Simulation summary

Cs1 Te3 Tl1 Zr1 (P21/c, No. 14) by r2SCAN → volume 39.3 Å³/atom
Mg1 Pd2 Ru1 (P4/mmm, No. 123) by PBEsol → DOS near E_F (about ±0.2 eV) 1.222 states/eV per atom, average band velocity magnitude at E_F 2.944 10⁵ m/s, isotropic shear modulus μ (Hill approximation) 56.69 GPa, Young's modulus E in the Hill approximation 153.3 GPa, elastic stiffness c11 201.4 GPa, elastic stiffness c12 154.7 GPa
Ir1 Si1 Ta1 (F-43m, No. 216), biaxial ε_∥ = -1.5%, (001) plane by r2SCAN → total energy per atom referenced to zero strain 7.357 meV/atom, average in-plane stress (σ_xx + σ_yy)/2 (tensile > 0) -4.535 GPa
ordered Ta1.5Nb1.5Rh (Pmm2, No. 25) by r2SCAN → Ta 5d partial density of states at the Fermi level per eV per Ta atom 0.40, Nb 4d partial density of states at the Fermi level per eV per Nb atom 0.49, Rh 4d partial density of states at the Fermi level per eV per Rh atom 0.34
C1 N4 Si2 (Aea2, No. 41), N 1s, reference: TiN, in space group 225 by r2SCAN → electron binding energy with the valence band edge E_v taken as zero 396.56 eV, chemical shift of the core level -0.61 eV, initial-state shift -2.79 eV, final-state screening contribution to the chemical shift 2.18 eV
Cr3 Mn1 Na3 S8 (R-3m, No. 166) by r2SCAN → valence-band effective DOS at 300 K 5.5e+20 cm^-3, separation of the two highest valence bands in the VBM spin channel 0.00 eV, absolute VBM↑–VBM↓ separation 0.09 eV
ordered Cd0.5Zn0.5Sb0.5As0.5 (P21/c, No. 14) by perturbation theory (r2SCAN) → electronic dielectric constant supplied to AMSET 20.2
MgB-ended aluminium diboride-type MgB2 (10−14) covered by Bi (0001) by r2SCAN+rVV10 (remark: this method failed its lab check) → work of separation W_sep 0.98 J m⁻², adhesion energy W_ad (capped at twice the metal's surface energy) 0.62 J m⁻², θ_c 0 deg
NaLa(SO4)2 (sodium lanthanum sulfate) (P-1, No. 2) by r2SCAN + SOC → electronic band gap at the r2SCAN+SOC level 5.08 eV
Ge1 Mn6 Po4 (I4/mmm, No. 139) by HSE06 → calculated smallest direct gap 1.19 eV
monoclinic zirconia (P21/c, No. 14), pair made of substitutional niobium on the zirconium site and substitutional carbon on the oxygen site by HSE06 → (-1/+3) transition level above the valence band 2.72 eV, (-1/+3) transition level below the conduction band 2.49 eV, (-2/-1) double acceptor level above the valence band 4.80 eV, (-2/-1) double acceptor level below the conduction band 0.41 eV
Sr3Al2O6 (tristrontium aluminate) (I4/mmm, No. 139) by r2SCAN → ν of the strongest IR band 397 cm^-1, I_IR of the strongest band 3385 km/mol, total integrated IR intensity 7476 km/mol, highest polar LO phonon frequency 767 cm^-1
Ce3CuGeS7 (P63) by HSE06 → calculated smallest direct gap 2.86 eV
body-centered tetragonal In (001)/orthorhombic CaSc2O4 (001), lattice match 2 by r2SCAN+rVV10 (remark: this method failed a lab check: work of separation) → work of separation W_sep 0.784 J m⁻²
Na5H7Se4O18 (P-1), electrons by HSE06 + SOC → S (300 K, doping 1e+18 cm⁻³) -420 uV/K, S (300 K, doping 1e+19 cm⁻³) -228 uV/K, S (300 K, doping 1e+20 cm⁻³) -77 uV/K
Au6 Ga2 Sr1 (C2/m, No. 12) by r2SCAN → DOS at E_F with SOC 0.31 per eV per atom
Pnma NiSi(111) on Im-3m Cr(100) by r2SCAN+rVV10 → work of separation W_sep 3.51 J m⁻², minimum distance across the interface d_min 2.40 Å, interfacial contact potential 0.99 eV
O2 Rb1 Sm1 (R-3m, No. 166) by r2SCAN → m_h (∥ ab) 2.0 mₑ, effective hole mass along the crystallographic c axis 3.9 mₑ
Mg2MnNb2O8 (C2/c) by r2SCAN+U → C11 223 GPa, C12 95.9 GPa, C13 97.2 GPa, C22 228 GPa, C23 98.9 GPa, C33 264 GPa
C12H13CdNO6S2 (P21, No. 4) by r2SCAN+rVV10 → formation energy relative to the convex hull 220 meV/atom, E_coh 4.75 eV per atom, calculated density 2.04 g/cc
Ag1 B3 O5 (Pna21, No. 33), (100) surface plane, O termination above O and B by r2SCAN → surface energy 1.18 J m⁻²
demicheleite-(Br) (bismuth sulfobromide) (Pnma, No. 62) by r2SCAN+rVV10 → absolute value of the nuclear quadrupole coupling constant of sulfur 7.89 MHz, highest zero-field quadrupole resonance frequency of the S nuclei 4.31 MHz, V_zz at the Br nucleus -17.2 ×10²¹ V/m², asymmetry parameter η of the Br EFG tensor 0.41, absolute value of the nuclear quadrupole coupling constant of bromine 128 MHz, highest zero-field quadrupole resonance frequency of the Br nuclei 65.8 MHz
Cu1 Ga1 Nb1 Zn1 (Pmmm, No. 47) by r2SCAN → absolute value of the nuclear quadrupole coupling constant of copper 22.9 MHz, highest zero-field quadrupole resonance frequency of the Cu nuclei 11.5 MHz, V_zz at the Zn nucleus 5.71 ×10²¹ V/m², asymmetry parameter η of the Zn EFG tensor 0.43, absolute value of the nuclear quadrupole coupling constant of zinc 16.8 MHz, highest zero-field quadrupole resonance frequency of the Zn nuclei 4.88 MHz
LiTlRuBr6 (P312) by r2SCAN+rVV10 → number of electrons in occupied 6s states per Tl atom 1.9, occupied Tl 6s band center relative to the valence band maximum -3.88 eV, number of electrons in occupied 6p states per Tl atom 0.9, number of electrons in occupied 4d states per Ru atom 6.5, occupied Ru 4d band center relative to the valence band maximum -2.98 eV, number of electrons in occupied 4p states per Br atom 5.3
N2 Nb1 Ti1 (P4/mmm, No. 123) by r2SCAN → NN Nb–N separation 2.16 Å, NN Ti–N separation 2.16 Å
Sc2RhPt3Si4 (P-4m2) by r2SCAN → V_zz at the Sc nucleus 1.90 ×10²¹ V/m², asymmetry parameter η of the Sc EFG tensor 0.12, absolute value of the nuclear quadrupole coupling constant of scandium 10.1 MHz, highest zero-field quadrupole resonance frequency of the Sc nuclei 2.16 MHz, V_zz at the Rh nucleus -3.17 ×10²¹ V/m², asymmetry parameter η of the Rh EFG tensor 0.00
Ba1 Ga2 Te4 (P4/nbm, No. 125), at T = 300 K by r2SCAN+rVV10 → frequency at 50% cumulative lattice thermal conductivity 27 cm^-1, frequency at 90% cumulative lattice thermal conductivity 92 cm^-1
amorphous In65Sn35 oxide by r2SCAN+rVV10 (remark: a learned potential made the glass) → electronic dielectric constant 4.39, total static dielectric constant 15.4
B2 Ca1 Mn1 O6 (R-3, No. 148), (10-14) surface plane, O termination above O and B by r2SCAN+U → local magnetic moment of the topmost Mn atoms 2.65 μB
Mg1 Ni4 Sn3 Sr2 (P-4m2, No. 115) by r2SCAN → bare plasma frequency ω_pl 3.96 eV, root-mean-square Fermi velocity 4.32 ×10⁵ m/s, interconnect figure of merit ρλ 14.5 ×10⁻¹⁶ Ω m², ħω_p,min 3.25 eV, maximum plasma energy ħω_p 4.28 eV, resistivity × MFP along the best axis 12.0 ×10⁻¹⁶ Ω m²
Ta6O13(TeO3)2 (P63/m), interstitial H by r2SCAN+rVV10 with HSE06 band edges (remark: further charges may be stable) → (-1/+1) transition level above the valence band 3.55 eV, (-1/+1) transition level below the conduction band 0.78 eV
Li2UZr2Se6 (C2/m) by r2SCAN → DOS(E_F) 0.33 per eV per atom